First-principles data

According to HSEsol, CsSbCl6 (space group F-43m) has a magnetic moment of 0.00 μB/formula unit.
At the r²SCAN+rVV10 level, CuAl2VN4 (space group I-42m) shows a magnetic moment of 0.00 μB/formula unit.
At the DFT (r2SCAN) level, Ti2MoCu (space group P4/mmm) shows a magnetic moment of 0.00 μB/formula unit.
According to DFT (r2SCAN), MnP-type molybdenum monoarsenide has a magnetic moment of 0.00 μB/formula unit.
At the DFT (LDA) level, HgMnSeTe (space group R-3m) (remark: another spin order may be lower) shows a magnetic moment of 2.33 μB/formula unit.
According to DFT (r2SCAN), CaMoN2 (space group P63/mmc) has a magnetic moment of 0.00 μB/formula unit.
At the DFT (r2SCAN) level, LuZrCdTl5 (space group Pmmm) shows a magnetic moment of 0.00 μB/formula unit.
At the DFT (r2SCAN) level, Cr2ReC (space group R-3m) shows a magnetic moment of 0.00 μB/formula unit.
According to RPBE, ordered scheelite-type bismuth iron molybdate (remark: in its own antiferromagnetic order) has a magnetic moment of 0.00 μB/formula unit.
According to DFT (r2SCAN), Mn3C2 (space group R-3c) has a magnetic moment of 6.79 μB/formula unit.
At the DFT (PBEsol) level, Mn2FePdCoNi (space group I4mm) (remark: another spin order may be lower) shows a magnetic moment of 12.39 μB/formula unit.
At the DFT (PBEsol) level, ZrNbCoSi2 (space group I-4m2) (remark: another spin order may be lower) shows a magnetic moment of 1.56 μB/formula unit.
At the DFT (r2SCAN) level, La2ZnSi3 (space group P-6m2) shows a magnetic moment of 0.00 μB/formula unit.
At the optB86b-vdW level, LaInS2 (space group R-3m) shows a magnetic moment of 0.00 μB/formula unit.
According to DFT (r2SCAN), La2Rh3Bi2 (space group I2_13) has a magnetic moment of 0.00 μB/formula unit.
At the DFT (r2SCAN) level, SbSI (antimony sulfide iodide) (space group R3) shows a magnetic moment of 0.00 μB/formula unit.